DFT results

At the r2SCAN level, HfN₆Ti₄ (Cmcm) shows a cell volume of 441.8 Å³ and a number of formula units Z of 4.